Computed values

AlB2-type hafnium diboride [P6/mmm] / SOGGA (remark: without LO-TO splitting) / highest optical phonon frequency at Γ: 838 cm^-1
arsenic dioxide [P-1] / r²SCAN+rVV10 (remark: without LO-TO splitting) / highest optical phonon frequency at Γ: 857 cm^-1
Ta2CrIr [P4/mmm], at 4 GPa / MACE-MPA-0 (machine-learned potential) (remark: without LO-TO splitting) / highest optical phonon frequency at Γ: 203 cm^-1
ordered In0.5Ga0.5P0.25As0.75 [R3m] / r²SCAN (remark: without LO-TO splitting) / highest optical phonon frequency at Γ: 328 cm^-1